Within r2SCAN+U, BaFe2TiO6 [Cm] is found to have a unit cell volume of 1907 Å³ and a number of atoms in the cell of 160. Within MS1, RbCuF6 [R-3] is found to have a volume of the unit cell (hexagonal axes) of 371.7 Å³ and a number of formula units Z of 3. TiNi6As [P4/mmm] was studied in r2SCAN, where its unit cell volume (8 atoms) equals 90.40 Å³ and its volume per atom equals 11.30 Å³. Within PET-OMAD-S+D3(BJ) (machine-learned potential), Ag2ZnGeSSe3 [Cm] is found to have a unit-cell volume (16 atoms) of 360.3 Å³. Ba2SnTiO6 [Pmm2] was studied in r2SCAN, where its unit-cell volume (10 atoms) equals 135.5 Å³. Within BEEF-vdW, Rb(H2SeO3)(HSeO3) [P212121] is found to have a unit-cell volume (Z = 4) of 752.6 Å³. Cs5CuO2Te [P4/mmm] was studied in SevenNet-0 (machine-learned potential), where its unit-cell volume (9 atoms) equals 344.7 Å³. Within PBEsol, HfCo2Ni2Ga3 [P-4m2] is found to have a unit-cell volume (Z = 1) of 100.3 Å³. BaZrO3 [I4/mcm] was studied in rigid-ion Morse (force field) (remark: doubtful), where its unit cell volume (20 atoms) equals 295.6 Å³. SnSi7 [Cm] was studied in r2SCAN0, where its unit cell volume equals 343.6 Å³ and its number of atoms in the cell equals 16. BeZnPoTe [Pmc21] was studied in r2SCAN+rVV10, where its conventional cell volume (8 atoms) equals 211.9 Å³. Within r2SCAN, W3Ni2N [P4132] is found to have a unit cell volume of 290.9 Å³ and a number of formula units Z of 4.